formula; symmetry; case; functional; remark; result; experiment
KGdNiO3; Cmcm; -; r2SCAN+U; -; volume 16.6 Å³/atom; -
hexagonal TlYbS2; P63/mmc, hexagonal; -; SCAN+rVV10; -; volume 24.6 Å³/atom; -
monoclinic C4H12N12Na2O6; C2/m, monoclinic; -; r2SCAN+rVV10 shifted to the HSE06 gap; -; "direct optical absorption onset E_onset at 1 μm⁻¹ 3.35 eV; calculated energy difference ΔE (absorption onset minus band gap) 0.01 eV; direct optical absorption onset E_onset at 10 μm⁻¹ 3.84 eV; α at 589 nm (direct transitions only) 0.00 per μm; maximum theoretical PV efficiency for a 0.5-micrometer-thick absorber (direct absorption only) 0.8 %"; -
orthorhombic Y2Mg3In; Fmmm, orthorhombic; -; DFT-r2SCAN; -; "Y 4d contribution to N(EF) in states per eV per Y atom 1.30; In 5s contribution to N(EF) in states per eV per In atom 0.012; In 5p contribution to N(EF) in states per eV per In atom 0.49"; -
orthorhombic Sr2CaS3; Immm, orthorhombic; -; r2SCAN+rVV10; -; formation energy per atom -2.47 eV/atom; -
tetragonal Ca3Al2O6; I4/mmm, tetragonal; positive charge carriers (holes); r2SCAN + SOC; -; "Seebeck coefficient α for a doping density of 1e+18/cm³ at 300 K 549 uV/K; Seebeck coefficient α for a doping density of 1e+19/cm³ at 300 K 351 uV/K; Seebeck coefficient α for a doping density of 1e+20/cm³ at 300 K 155 uV/K; Seebeck coefficient α for a doping density of 1e+21/cm³ at 300 K 45 uV/K"; -
rhombohedral CdHgZn2S4; R3m, rhombohedral; -; DFT-PBEsol; doubtful; low-frequency dielectric constant 12.1; -
Sc2InS4; C2/m; -; G0W0 from r2SCAN (with r2SCAN's spin-orbit coupling added); -; "calculated direct QP gap (G₀W₀+SOC) 1.77 eV; calculated ΔEg (direct minus fundamental, SOC-corrected G0W0) 0.00 eV"; -
PbFCl-type CaHCl; -; -; r2SCAN+rVV10; -; bulk modulus K 50 GPa; -
tetragonal La2Pd4InGa3; P-4m2, tetragonal; (001) slab, terminated by La over Pd; DFT-r2SCAN; -; WF 2.30 eV; -
monoclinic C4H2O4Pb; P21/c, monoclinic; -; r2SCAN+rVV10 shifted to the HSE06 gap; -; "long-wavelength refractive index 1.87; clamped-ion dielectric permittivity ε(∞) 3.49; refractive index at 589 nm 1.91; optical anisotropy Δn in the long-wavelength limit 0.142; birefringence at a wavelength of 589 nm 0.162; Abbe number 27"; -
hexagonal Ba3Pt2InO9; P63/mmc, hexagonal; -; DFT-r2SCAN; -; "Ba 5p electron count per atom (filled states) 5.9; band center ε_5p − EF of occupied Ba states -11.41 eV; Pt 5d electron count per atom (filled states) 7.5; band center ε_5d − EF of occupied Pt states -4.20 eV; In 5s electron count per atom (filled states) 0.4; band center ε_5s − EF of occupied In states -6.80 eV"; -
CeRhTe; F-43m; -; DFT-r2SCAN; -; "hull distance 49 meV per atom; cohesive energy 5.12 eV/atom; ρ_calc 8.30 g/cc; DFT+SOC formation energy -1.215 eV/atom"; -
MgIn2SnO6; R3; -; DFT-r2SCAN; -; formation energy per atom -2.07 eV/atom; -
monoclinic Rb2Tl3GaBr6; C2/m, monoclinic; -; r2SCAN+rVV10; -; "average Bader charge of Rb 0.83 e; average Bader charge of Tl 0.67 e; average Bader charge of Ga 0.67 e; average Bader charge of Br -0.72 e"; -
orthorhombic Sc2CuSb; Amm2, orthorhombic; -; DFT-r2SCAN; -; density of states at the Fermi level with spin-orbit coupling 0.68 per eV per atom; -
V(C4O4)(OH)·3H2O; P-1; -; r2SCAN+U+rVV10; -; "vanadium electric field gradient (Vzz) -6.75 ×10²¹ V/m²; asymmetry parameter η of the V EFG tensor 0.98; unsigned quadrupole coupling constant (QCC) of V 8.49 MHz; highest V NQR frequency 1.63 MHz"; -
BaSi2-type BaGe2; -; Si substituting for Ge (SiGe) (site 1 of 3), 1-in-32 replacement; revM11; -; "calculated largest energy gap near the Fermi level 5.072 eV; calculated energy gap between occupied and unoccupied states 5.072 eV"; undoped BaGe2 (orthorhombic, Pnma): band gap 1.0 eV
orthorhombic ordered ScGa1.5Al0.5; Fmmm, orthorhombic; -; DFT-r2SCAN; -; bulk modulus K 90 GPa; -
rhombohedral ScAs3S6; R-3, rhombohedral; -; DFT-HSE06; -; "calculated direct gap Eg^dir 2.48 eV; calculated band-gap energy (incl. SOC) 2.39 eV"; -
Nd2Ti2O5S2; I4/mmm; -; DFT-r2SCAN; -; "ν of the strongest IR band 201 1/cm; infrared intensity IIR of the strongest IR-active phonon 5701 km/mol; sum of IR intensities 20357 km/mol; highest polar longitudinal optical phonon frequency 1027 1/cm"; -
tetragonal Pd2AsO6; P42/mnm, tetragonal; -; DFT-r2SCAN; -; formation energy per atom -0.74 eV/atom; -
B3P2Sb; P3m1; +0.5% biaxial strain in the (0001) plane; DFT-r2SCAN; -; "strain energy per atom 0.717 meV per atom; average in-plane normal stress (+ tensile, − compressive) 1.779 GPa"; -
Ir2PtPd; P4/mmm; -; SevenNet-l3i5 (machine-learned potential); -; "Voigt–Reuss–Hill shear modulus 80.51 GPa; Hill-averaged Young's modulus 219.6 GPa; elastic stiffness coefficient c11 422.5 GPa; elastic stiffness coefficient c12 157.4 GPa; elastic stiffness coefficient c13 222.4 GPa; elastic stiffness coefficient c33 373.6 GPa"; -
amorphous silicon calcium oxynitride (Ca/(Si+Ca) = 0.19, N/(N+O) = 0.14); -; -; r2SCAN+rVV10; "a learned potential made the glass; this method failed its lab check; its conductivities tend to be low"; κAF at 600 K 1.05 W m-1 K-1; -
triclinic C12H12CuN10O6; P-1, triclinic; -; r2SCAN+rVV10; -; "electron effective mass for density of states calculations 13 m0; electron effective density of states (Nc) at 300 K 1.1e+21 per cm³; E(next same-spin CB) − E(lowest CB) 1.60 eV; separation between the spin-up and spin-down conduction band minima 1.61 eV; effective mass (holes) 19 m0; density of states effective mass of holes 14 m0"; -
orthorhombic YF3(101)/rhombohedral Ba2NF(01-12) interface, lattice match 2; -; -; r2SCAN+rVV10; -; "work of interfacial separation 0.967 J m⁻²; smallest cross-interface atomic separation 2.09 Å; dipole potential step across the interface 1.71 eV"; -
CuMn5S8; F-43m; -; DFT-r2SCAN; -; "shear modulus 17 GPa; tensile modulus 48 GPa"; -
orthorhombic Mn3Ru; Cmcm, orthorhombic; -; DFT-r2SCAN; -; magnetic moment per atom 0.97 Bohr magnetons per atom; -
monoclinic ZrO2; P21/c, monoclinic; Si–Y defect pair (SiZr–YZr); DFT-HSE06; the host may rearrange around Si_Zr–Y_Zr(+1); "E(+/0) - E_VBM 0.55 eV; donor ionization energy (+/0) 4.66 eV"; -
orthorhombic Mg7Rh2In2; Immm, orthorhombic; -; DFT-r2SCAN; -; "shear modulus 25.8 GPa; tensile modulus 67.8 GPa; Poisson ratio (ν) 0.31; ρ_calc 4.64 g/cc; hydrostatic bulk modulus 57.8 GPa; elastic anisotropy (universal index) 1.7"; -
trigonal BiAlTeO6; P312, trigonal; calculated at 600 K; DFT-r2SCAN; -; "frequency at 50% cumulative lattice thermal conductivity for 100 nm grains 98 1/cm; frequency at 90% cumulative lattice thermal conductivity for 100 nm grains 409 1/cm"; -